First-principles data

Task: estimate the r2SCAN meta-GGA result for LaHg3 (P63/mmc).
Answer: energy above the convex hull 0.0 meV/atom, cohesive energy per atom 1.84 eV per atom, density of states at the Fermi energy 0.65 per eV per atom, band-structure Sommerfeld coefficient γ_band 6.08 mJ/(mol K²), theoretical density 11.85 g/cm³ and DFT+SOC formation energy -0.558 eV per atom
Experiment gives LaHg3 (P63/mmc) a density of 12.3 g/cm³ (Ni3Sn type, hexagonal, X-ray density, calculated from measured cell).

Q: What does r2SCAN meta-GGA give for rocksalt titanium(IV) carbide (TiC)?
A: The energy above the convex hull is 0.0 meV/atom, the cohesive energy per atom is 7.13 eV per atom, the density of states at the Fermi energy is 0.12 per eV per atom, the band-structure Sommerfeld coefficient γ_band is 0.58 mJ/(mol K²) and the theoretical density is 4.91 g/cm³.
Experiment gives TiC (Fm-3m) a cohesive energy of 7.07 eV per atom (sum of elemental cohesive energies and formation heat), a Sommerfeld coefficient of 0.51 mJ/(mol K²) (B1 (NaCl type)) and a density of 4.92 g/cm³ (cubic, theoretical).